LuI<sub>3</sub> (P6<sub>3</sub>/m); rev-vdW-DF2; volume of the unit cell: 330.9 Å³; number of atoms in the cell: 8
ReScMgN<sub>4</sub> (P4<sub>1</sub>22); r²SCAN; volume of the unit cell (28 atoms): 327.3 Å³
Ga<sub>5</sub>As<sub>2</sub>Sb<sub>3</sub> (R3m); r²SCAN; volume of the unit cell (hexagonal axes): 792.2 Å³; number of formula units Z: 3; volume per atom: 26.41 Å³
Y2IrSi (P21/m); r²SCAN; volume of the unit cell: 177.1 Å³; number of atoms in the cell: 8; volume per atom: 22.14 Å³
CdCuLiSiSe<sub>4</sub> (P2<sub>1</sub>/c); r2SCAN+rVV10; volume of the unit cell: 761.6 Å³; number of formula units Z: 4; volume per atom: 23.80 Å³
Hf<sub>9</sub>C<sub>8</sub>O<sub>2</sub> (R-3m); r2SCAN+rVV10; volume of the unit cell (hexagonal axes): 697.7 Å³; number of formula units Z: 3
PdLaBa<sub>2</sub>O<sub>6</sub> (Fm-3m); r²SCAN; volume of the unit cell (40 atoms): 627.2 Å³; volume per atom: 15.68 Å³
SmIr2B2 (Fddd); r²SCAN; volume of the unit cell (40 atoms): 592.4 Å³
Ga2NP (R3m); PET-MAD-S 1.6 (machine-learned potential); volume of the unit cell (hexagonal axes, Z = 3): 187.3 Å³
GaTe (I4/mcm); GGA-PBE; volume of the unit cell: 455.3 Å³; number of atoms in the cell: 16
Sn<sub>2</sub>AgMgSr (I-4m2); OFR2; volume of the unit cell: 257.4 Å³; number of formula units Z: 2
Zn<sub>6</sub>ZrHfY<sub>4</sub> (C2/m); HSE; volume of the unit cell: 511.0 Å³; number of atoms in the cell: 24; volume per atom: 21.29 Å³
Pb<sub>3</sub>SnGe<sub>4</sub> (Pmm2); GGA-PBE; volume of the unit cell (8 atoms): 262.7 Å³
Ni2AgIn (P4/mmm); HSE; volume of the unit cell: 57.66 Å³; number of formula units Z: 1
Sc<sub>4</sub>AsPSb<sub>2</sub> (P4/mmm); MACE-MPA-0 (machine-learned potential); volume of the unit cell: 182.4 Å³; number of formula units Z: 1; volume per atom: 22.80 Å³
K<sub>2</sub>N<sub>2</sub>O<sub>5</sub> (P-1); r²SCAN; volume of the unit cell: 300.6 Å³; number of formula units Z: 2
Ti<sub>3</sub>O<sub>3</sub>N<sub>2</sub> (Cmc2<sub>1</sub>); HSE; volume of the unit cell (Z = 4): 359.4 Å³; volume per atom: 11.23 Å³
ReLa<sub>2</sub>O<sub>5</sub> (I4/m); GGA-PBE; volume of the unit cell (Z = 4): 488.6 Å³
Sr<sub>5</sub>Ge<sub>3</sub>O<sub>8</sub> (I4mm); SevenNet-0 (machine-learned potential); volume of the unit cell: 490.0 Å³; number of atoms in the cell: 32
Zn7P (Fm-3m); GGA-PBEsol; volume of the unit cell (Z = 4): 457.5 Å³
Hf2TiO6 (Immm); GGA-PBEsol; volume of the unit cell: 183.2 Å³; number of formula units Z: 2
Hf<sub>2</sub>ScYP<sub>4</sub> (P2/m); r²SCAN; volume of the unit cell: 153.4 Å³; number of formula units Z: 1
TaZrN<sub>3</sub> (Cmcm); GGA-PBEsol; volume of the unit cell (20 atoms): 219.6 Å³
Cu<sub>7</sub>Co<sub>3</sub> (C2/m); EAM (force field); volume of the unit cell (20 atoms): 232.1 Å³
Ti<sub>3</sub>TaC<sub>2</sub>N<sub>2</sub> (I4/mmm); r2SCAN+D3(BJ); volume of the unit cell: 159.5 Å³; number of formula units Z: 2
Ni<sub>3</sub>Nb (Pmmn); PET-MAD-S 1.6 (machine-learned potential); volume of the unit cell: 96.52 Å³; number of atoms in the cell: 8
HfSi<sub>2</sub> (P6<sub>4</sub>22); r²SCAN; volume of the unit cell (Z = 3): 144.1 Å³
AuFe<sub>4</sub>Ta (F-43m); MACE-MPA-0 (machine-learned potential); volume of the unit cell (Z = 4): 319.7 Å³; volume per atom: 13.32 Å³
vacancy-ordered double perovskite TiRb<sub>2</sub>Cl<sub>6</sub>; GGA-PBE; volume of the unit cell (36 atoms): 1071 Å³
KNi4H2Se2 (Cmmm); GGA-PBE; volume of the unit cell: 252.5 Å³; number of atoms in the cell: 18
ZnMg<sub>3</sub>Ge<sub>2</sub>O<sub>8</sub> (P-3m1); r2SCAN+rVV10; volume of the unit cell: 152.2 Å³; number of formula units Z: 1
Hf<sub>2</sub>CrO<sub>6</sub> (P4<sub>2</sub>/mnm); GGA-PBE; volume of the unit cell: 211.7 Å³; number of atoms in the cell: 18